Task: estimate the PBEsol+DMFT result for Ti2ZrCo3 [P4/mmm].
Answer: electronic heat capacity coefficient 15.090 mJ/(mol K²)

Task: estimate the PBEsol+DMFT result for NbS [Cmcm].
Answer: electronic heat capacity coefficient 3.484 mJ/(mol K²)

Task: estimate the PBEsol+DMFT result for FeIn4 [Im-3m].
Answer: electronic heat capacity coefficient 30.795 mJ/(mol K²)

Task: estimate the PBEsol+DMFT result for a V2WSi6(001) slab [C222] (6.4 Å film).
Answer: electronic heat capacity coefficient 34.263 mJ/(mol K²)

Q: What does PBEsol+DMFT give for TaCo4Si5 [P4/mmm] (on the lattice of TaCo4Al5)?
A: The electronic heat capacity coefficient is 30.53 mJ/(mol K²).

Q: What does PBEsol+DMFT give for Hf3Sc3CoSb2 [P-62m]?
A: The electronic heat capacity coefficient is 34.632 mJ/(mol K²).

Q: What does PBEsol+DMFT give for CrFe2ZnN [P4/mmm]?
A: The electronic heat capacity coefficient is 79.65 mJ/(mol K²).

Q: What does PBEsol+DMFT give for Ti5WRu4 [P4/mmm]?
A: The electronic heat capacity coefficient is 12.90 mJ/(mol K²).

Q: What does PBEsol+DMFT give for Zr6NiGa2 [P-62m]?
A: The electronic heat capacity coefficient is 24.624 mJ/(mol K²).

Task: estimate the PBEsol+DMFT result for NbFe2Co8 [C2/m] (+5.4% shear strain between [010] and [100]).
Answer: electronic heat capacity coefficient 132.0 mJ/(mol K²)

Q: What does PBEsol+DMFT give for a HoRu2Si2(100) slab [I4/mmm] (4.1 Å film)?
A: The electronic heat capacity coefficient is 14.820 mJ/(mol K²).

Q: What does PBEsol+DMFT give for VSn [I4/mmm]?
A: The electronic heat capacity coefficient is 6.036 mJ/(mol K²).

Task: estimate the PBEsol+DMFT result for IrCo4NiGa2 [R-3m].
Answer: electronic heat capacity coefficient 145.28 mJ/(mol K²)

Task: estimate the PBEsol+DMFT result for Ti4IrAu [P4/mmm].
Answer: electronic heat capacity coefficient 8.604 mJ/(mol K²)

Q: What does PBEsol+DMFT give for TiSnSe2Te2 [P2/m]?
A: The electronic heat capacity coefficient is 4.614 mJ/(mol K²).

Task: estimate the PBEsol+DMFT result for FeAs [I4_1md].
Answer: electronic heat capacity coefficient 16.076 mJ/(mol K²)

Task: estimate the PBEsol+DMFT result for Co2RuNiCu3 [Fmm2].
Answer: electronic heat capacity coefficient 73.78 mJ/(mol K²)

Q: What does PBEsol+DMFT give for Mg3NiAu2 [P4/mmm]?
A: The electronic heat capacity coefficient is 5.412 mJ/(mol K²).

Q: What does PBEsol+DMFT give for YCu2O4 [I4_1/a]?
A: The electronic heat capacity coefficient is 18.998 mJ/(mol K²).

Q: What does PBEsol+DMFT give for YZr4Mn5 [P4/mmm]?
A: The electronic heat capacity coefficient is 100.2 mJ/(mol K²).

Q: What does PBEsol+DMFT give for CoSi2Al6 [P-62m] (on the lattice of CoGa2Al6)?
A: The electronic heat capacity coefficient is 9.567 mJ/(mol K²).

Q: What does PBEsol+DMFT give for MnPt3Co2 [Pm] (on the lattice of MnFe3Co2)?
A: The electronic heat capacity coefficient is 45.720 mJ/(mol K²).

Q: What does PBEsol+DMFT give for Nb4WGe3 [I4/mcm]?
A: The electronic heat capacity coefficient is 12.576 mJ/(mol K²).

Q: What does PBEsol+DMFT give for Cr2TaWN4 [P3m1]?
A: The electronic heat capacity coefficient is 10.696 mJ/(mol K²).